Simulation summary

| crystal | method | remark | result |
|---|---|---|---|
| cubic cadmium sulfide (110) on a cubic copper(I) iodide (110) substrate | r²SCAN+rVV10 | - | reversible work per unit area to separate the interface into two free surfaces 0.85 J/m2; minimum film–substrate interatomic distance 2.22 angstrom; dipole-induced energy shift at the interface 0.09 eV |
| tetragonal silver gallium sulfide (110) on a tetragonal silver aluminum sulfide (110) substrate, fit 2 | r²SCAN+rVV10 | - | reversible work per unit area to separate the interface into two free surfaces 1.30 J/m2; minimum film–substrate interatomic distance 2.25 angstrom; dipole-induced energy shift at the interface -0.06 eV |
| hexagonal magnesium(0001) on a trigonal lanthanum oxide (0001) substrate | r²SCAN+rVV10 | this method failed a lab check: work of separation | work per unit area to separate the interface into two free surfaces 0.622 J/m2 |
| rhombohedral manganese titanate (10-14) on a Ruddlesden-Popper Ba2ZrS4(001) substrate | r²SCAN+rVV10 | - | work per unit area to separate the interface into two free surfaces 0.802 J/m2; shortest distance across the interface 2.48 angstrom; dipole-induced potential shift at the interface 1.18 eV |
| Pm-3n Mo3Si(110) on Pnma P2O5(100) | r²SCAN+rVV10 | this method failed a lab check: work of separation | work per unit area to separate the interface into two free surfaces 1.72 J/m2 |
| Pnma SrZrO3(001) on I-42d CuInSe2(110) | r²SCAN+rVV10 | - | work per unit area to separate the interface into two free surfaces 1.03 J/m2; shortest distance across the interface 1.94 angstrom; dipole-induced potential shift at the interface -1.04 eV |
| c-BN(100) on a cubic barium magnesium tungstate (100) substrate | r²SCAN+rVV10 | - | work per unit area to separate the interface into two free surfaces 2.38 J/m2; shortest distance across the interface 1.36 angstrom; dipole-induced potential shift at the interface 1.00 eV |
| Fm-3m NdTe(100) on P4/mmm FePd(101) | r²SCAN+rVV10 | - | work per unit area to separate the interface into two free surfaces 1.95 J/m2; shortest distance across the interface 2.70 angstrom; work function of the film minus that of the substrate -1.68 eV |